Computed values

BiFS (Pnma), conduction-band electrons / HSE06+SOC / thermopower at 900 K for a doping level of 1e+18 cm⁻³: -690 μV K⁻¹ / thermopower at 900 K for a doping level of 1e+19 cm⁻³: -492 μV K⁻¹ / thermopower at 900 K for a doping level of 1e+20 cm⁻³: -295 μV K⁻¹ / thermopower at 900 K for a doping level of 1e+21 cm⁻³: -116 μV K⁻¹